DFT results

crystal & space group & case & theory & result \\
\hline
Cs$_4$C$_{29}$ & No. 10 & wavelength: 633, thickness: 10 & PBEsol, for the best-conducting or the mean polarisation & lowest plasmon excitation energy (polarization-averaged or polarized along the best-conducting direction) 2.05 eV \\
InTaS2 & P-6m2 & - & r²SCAN+rVV10 & ΔH$_f$ -1.02 eV per atom \\
Ti$_2$VC$_2$N & No. 107 & - & r2SCAN & lowest Γ-point phonon frequency excluding acoustic modes (imaginary reported as negative) 236.4 cm-1 \\
Ba$_2$AuI$_2$ & No. 166 & - & vdW-DF3-opt2 & exfoliation energy normalised by in-plane area 11.1 meV Å⁻² \\